Q: What does hybrid DFT (HSE06) give for SnCd3Cu9Sb3S13 in R3, No. 146?
A: The unit cell volume (hexagonal axes, Z = 3) is 1815 Å³.

Q: What does BEEF-vdW give for Co2IrNb in Ama2, No. 40 (remark: doubtful)?
A: The unit-cell volume is 213.1 Å³ and the number of atoms in the cell is 16.

Q: What does DFT (r2SCAN) give for Al9Rh3Ca2 in C2/c, No. 15?
A: The cell volume V is 945.3 Å³ and the number of formula units Z is 4.

Q: What does MACE-MPA-0 (machine-learned potential) give for Ti3Ir2NiZnAl2 in Amm2?
A: The cell volume is 265.9 Å³ and the number of formula units Z is 2.

Task: estimate the PBEsol+D3(BJ) result for ZnHgS2 in Cm, No. 8.
Answer: volume of the unit cell 524.1 Å³ and number of formula units Z 6

Task: estimate the DFT-PBEsol result for Ba2UCrO6 in Fm-3m.
Answer: unit-cell volume 559.4 Å³ and number of formula units Z 4

Task: estimate the r2SCAN+rVV10 result for VCs2Te3 in Cmcm, No. 63.
Answer: unit cell volume 977.5 Å³, number of formula units Z 4 and volume per atom 40.73 Å³

Task: estimate the MACE-MPA-0 (machine-learned potential) result for MnAlSr2O5F in Pmmm, No. 47 (remark: not the ground state).
Answer: conventional cell volume (10 atoms) 115.3 Å³

Q: What does DFT (r2SCAN) give for B2 BeCu?
A: The unit cell volume is 19.10 Å³ and the number of formula units Z is 1.

Q: What does rev-vdW-DF2 give for Pt2ZrSSe5 in P3m1, No. 156?
A: The unit cell volume (9 atoms) is 196.1 Å³ and the volume per atom is 21.79 Å³.

Task: estimate the hybrid DFT (HSE06) result for SnHf3 in Pm-3n, No. 223.
Answer: unit cell volume 174.5 Å³ and number of formula units Z 2

Task: estimate the DFT (r2SCAN) result for Ni2ScLuB8 in Amm2, No. 38.
Answer: volume of the conventional unit cell (Z = 2) 215.0 Å³

Task: estimate the DFT (r2SCAN) result for Sc2Ta4Al3C3 in C2/c.
Answer: unit cell volume 728.6 Å³ and number of atoms in the cell 48

Task: estimate the PET-OMat-S (machine-learned potential) result for Pd4Y3 in R-3, No. 148.
Answer: unit cell volume (hexagonal axes, 42 atoms) 878.3 Å³

Task: estimate the hybrid DFT (HSE06) result for Ca7PbTi8O24 in I-4m2.
Answer: cell volume 899.2 Å³ and number of formula units Z 2

Q: What does SevenNet-l3i5 (machine-learned potential) give for CaMn2O5 in Pmmn (remark: not the ground state; doubtful)?
A: The cell volume is 175.0 Å³ and the number of formula units Z is 2.